{"compound": "rhombohedral In6SnI8", "space_group": "R-3, no. 148", "method": "r2SCAN+rVV10", "energy above the convex hull [meV/atom]": 51, "E_coh per atom [eV per atom]": 2.54, "mass density [g/cm^3]": 4.97, "E_form (SOC) [eV per atom]": -0.453}
{"compound": "orthorhombic AgSbS", "space_group": "Pnma, no. 62", "method": "r2SCAN+rVV10", "remark": "may be too low, without LO-TO splitting", "high-frequency edge of the phonon DOS [1/cm]": 350}
{"compound": "tetragonal Mn4AsPo2(001) surface", "space_group": "I4/mmm, no. 139", "system": "non-spin-polarized", "method": "r2SCAN meta-GGA", "surface energy per unit area [J m⁻²]": 0.05}
{"compound": "orthorhombic Zr2GeN4", "space_group": "Pmma, no. 51", "method": "HSE06 hybrid DFT", "net magnetic moment μ [Bohr magnetons per atom]": 0.00}
{"compound": "Sr2MgRhO5", "space_group": "Cmc21", "method": "r2SCAN meta-GGA", "hole effective mass along the a axis [mₑ]": 2.0, "b-axis hole mass mh,b [mₑ]": 11, "mh* along c [mₑ]": 17}
{"compound": "tetragonal HfO2(100)/InP(110) interface", "method": "r2SCAN+rVV10 with HSE06 band edges", "VBO (HfO2 relative to InP) [eV]": -2.95, "CBO (HfO2 relative to InP) [eV]": 1.97}
{"compound": "L10 NiPt", "space_group": "P4/mmm, no. 123", "method": "DFT (PBEsol)", "formation energy [eV per atom]": -0.09, "measured": "Pt0.5Ni0.5 (alloy, Fm-3m): formation enthalpy = -9.264 kJ/mol (298 K, solid solution, from solid Pt and Ni)"}
{"compound": "monolayer PtTeS stacked on monolayer ZrS2", "method": "r2SCAN+rVV10", "interlayer binding energy per unit area [meV/Å²]": 14.35, "interfacial distance [angstrom]": 3.264, "interlayer dipole step [eV]": 0.035}
{"compound": "(SrxCa1−x)2CuO3 (x = 0.9)", "space_group": "Immm, no. 71", "system": "disordered solid solution", "method": "r2SCAN meta-GGA", "mean nearest-neighbour Sr–O distance [angstrom]": 2.59, "mean nearest-neighbour Ca–O distance [angstrom]": 2.52}
{"compound": "orthorhombic Ba2TaVN6", "space_group": "Amm2, no. 38", "method": "LAK", "remark": "doubtful: it includes the strain energy of another functional's geometry", "formation energy [eV per atom]": -0.98}
{"compound": "orthorhombic KNaMnS3", "space_group": "Cmcm, no. 63", "method": "HSE06 hybrid DFT", "calculated energy gap for one spin direction [eV]": 2.69}
{"compound": "tetragonal AgCuCdSiS4", "space_group": "I-4, no. 82", "method": "r2SCAN meta-GGA", "16 component of the elastic stiffness tensor in Voigt notation [GPa]": -1.0}